rhombohedral Li$_{2}$BaMg$_{2}$Si$_{2}$ [R$\bar{3}$m] was studied in r2SCAN, where its ΔE$_{hull}$ equals 0.0 meV atom⁻¹, its cohesive energy equals 2.93 eV atom⁻¹, its density of states at the Fermi level equals 0.06 per eV per atom, its bare electronic specific heat coefficient γ equals 0.98 mJ/(mol K²) and its volumetric mass density equals 2.70 g/cm3. Within r2SCAN, orthorhombic LaY$_{14}$In [Amm2] is found to have a ΔE$_{hull}$ of 66 meV atom⁻¹, a cohesive energy of 4.03 eV atom⁻¹, a density of states at the Fermi level of 0.89 per eV per atom, a bare electronic specific heat coefficient γ of 33.4 mJ/(mol K²) and a volumetric mass density of 4.74 g/cm3.